Calculated properties

We ran GFN1-xTB (tight binding) on tetragonal RuNi₃Si₈ (space group P4/mmm, #123) and found that its cell volume V is 182.2 Å³ and its number of atoms in the cell is 12.

When hexagonal CaLaHg₆ (space group P6̄m2, #187) is calculated with DFT-r2SCAN, the cell volume V is 202.9 Å³ and the number of formula units Z is 1.